{"formula": "VAu3", "sg": "P4/mmm", "xc": "r²SCAN", "hull distance [meV/atom]": 0.0, "crystal binding energy relative to isolated atoms [eV atom⁻¹]": 3.87, "DOS(EF) [per eV per atom]": 0.37, "band-structure Sommerfeld coefficient γ_band [mJ/(mol K²)]": 3.52, "theoretical density [g/cc]": 15.82, "DFT+SOC formation energy [eV atom⁻¹]": -0.145}
{"formula": "CaPt2Al", "sg": "Pmmn", "xc": "r²SCAN", "hull distance [meV/atom]": 135, "crystal binding energy relative to isolated atoms [eV atom⁻¹]": 5.26, "DOS(EF) [per eV per atom]": 0.29, "band-structure Sommerfeld coefficient γ_band [mJ/(mol K²)]": 2.76, "theoretical density [g/cc]": 9.41, "DFT+SOC formation energy [eV atom⁻¹]": -0.962}
{"formula": "CuInCrTe3", "sg": "P21/m", "xc": "r2SCAN+rVV10", "hull distance [meV/atom]": 93, "crystal binding energy relative to isolated atoms [eV atom⁻¹]": 3.29, "DOS(EF) [per eV per atom]": 0.33, "band-structure Sommerfeld coefficient γ_band [mJ/(mol K²)]": 4.68, "theoretical density [g/cc]": 6.70, "DFT+SOC formation energy [eV atom⁻¹]": -0.278}
{"formula": "Pu2AsCl2", "sg": "P-3m1", "xc": "r2SCAN+rVV10", "hull distance [meV/atom]": 43, "crystal binding energy relative to isolated atoms [eV atom⁻¹]": 4.56, "DOS(EF) [per eV per atom]": 1.17, "band-structure Sommerfeld coefficient γ_band [mJ/(mol K²)]": 13.80, "theoretical density [g/cc]": 7.74, "DFT+SOC formation energy [eV atom⁻¹]": -1.884}
{"formula": "HfZrCoAs", "sg": "P21/m", "xc": "r²SCAN", "hull distance [meV/atom]": 71, "DOS(EF) [per eV per atom]": 0.57, "band-structure Sommerfeld coefficient γ_band [mJ/(mol K²)]": 5.40, "theoretical density [g/cc]": 9.63, "DFT+SOC formation energy [eV atom⁻¹]": -0.803}
{"formula": "LaTiPO", "sg": "P4/nmm", "xc": "r²SCAN", "hull distance [meV/atom]": 53, "crystal binding energy relative to isolated atoms [eV atom⁻¹]": 6.03, "DOS(EF) [per eV per atom]": 0.48, "band-structure Sommerfeld coefficient γ_band [mJ/(mol K²)]": 4.52, "theoretical density [g/cc]": 5.14}
{"formula": "Y4GeSe2S", "sg": "P2/m", "xc": "r²SCAN", "hull distance [meV/atom]": 8, "crystal binding energy relative to isolated atoms [eV atom⁻¹]": 5.47, "DOS(EF) [per eV per atom]": 0.32, "band-structure Sommerfeld coefficient γ_band [mJ/(mol K²)]": 6.16, "theoretical density [g/cc]": 5.40}
{"formula": "La2RuPd", "sg": "P4/mmm", "xc": "r²SCAN", "hull distance [meV/atom]": 58, "crystal binding energy relative to isolated atoms [eV atom⁻¹]": 5.05, "DOS(EF) [per eV per atom]": 0.25, "band-structure Sommerfeld coefficient γ_band [mJ/(mol K²)]": 2.32, "theoretical density [g/cc]": 8.58}
{"formula": "Sc2HfNb3N6", "sg": "C2/m", "xc": "r²SCAN", "hull distance [meV/atom]": 105, "crystal binding energy relative to isolated atoms [eV atom⁻¹]": 6.89, "DOS(EF) [per eV per atom]": 0.30, "band-structure Sommerfeld coefficient γ_band [mJ/(mol K²)]": 8.4, "theoretical density [g/cc]": 7.95, "DFT+SOC formation energy [eV atom⁻¹]": -1.687}
{"formula": "Li4AlTcO6", "sg": "C2", "xc": "r²SCAN", "hull distance [meV/atom]": 31, "crystal binding energy relative to isolated atoms [eV atom⁻¹]": 5.07, "DOS(EF) [per eV per atom]": 0.04, "band-structure Sommerfeld coefficient γ_band [mJ/(mol K²)]": 1.1, "theoretical density [g/cc]": 4.00}
{"formula": "Sr2Ga2Al", "sg": "C2/m", "xc": "r²SCAN", "hull distance [meV/atom]": 38, "crystal binding energy relative to isolated atoms [eV atom⁻¹]": 3.01, "DOS(EF) [per eV per atom]": 0.48, "band-structure Sommerfeld coefficient γ_band [mJ/(mol K²)]": 5.65, "theoretical density [g/cc]": 4.00}
{"formula": "Y2FeIr2", "sg": "Immm", "xc": "r²SCAN", "hull distance [meV/atom]": 2, "crystal binding energy relative to isolated atoms [eV atom⁻¹]": 6.14, "DOS(EF) [per eV per atom]": 0.60, "band-structure Sommerfeld coefficient γ_band [mJ/(mol K²)]": 7.05, "theoretical density [g/cc]": 10.38, "DFT+SOC formation energy [eV atom⁻¹]": -0.703}
{"formula": "La3Rh2Ga4", "sg": "C2/m", "xc": "r²SCAN", "hull distance [meV/atom]": 72, "crystal binding energy relative to isolated atoms [eV atom⁻¹]": 4.57, "DOS(EF) [per eV per atom]": 0.72, "band-structure Sommerfeld coefficient γ_band [mJ/(mol K²)]": 15.21, "theoretical density [g/cc]": 7.43}
{"formula": "Cu3WSe4", "sg": "P-43m", "xc": "r²SCAN", "hull distance [meV/atom]": 76, "crystal binding energy relative to isolated atoms [eV atom⁻¹]": 4.00, "DOS(EF) [per eV per atom]": 0.54, "band-structure Sommerfeld coefficient γ_band [mJ/(mol K²)]": 10.16, "theoretical density [g/cc]": 6.42, "DFT+SOC formation energy [eV atom⁻¹]": -0.271}
{"formula": "TaNb2Mn", "sg": "P4/mmm", "xc": "r²SCAN", "hull distance [meV/atom]": 119, "crystal binding energy relative to isolated atoms [eV atom⁻¹]": 5.96, "DOS(EF) [per eV per atom]": 1.06, "band-structure Sommerfeld coefficient γ_band [mJ/(mol K²)]": 10.04, "theoretical density [g/cc]": 10.42, "DFT+SOC formation energy [eV atom⁻¹]": 0.051}
{"formula": "Sr2Pd4Zn5", "sg": "Fmmm", "xc": "r²SCAN", "hull distance [meV/atom]": 26, "crystal binding energy relative to isolated atoms [eV atom⁻¹]": 3.04, "DOS(EF) [per eV per atom]": 0.29, "band-structure Sommerfeld coefficient γ_band [mJ/(mol K²)]": 7.6, "theoretical density [g/cc]": 7.18}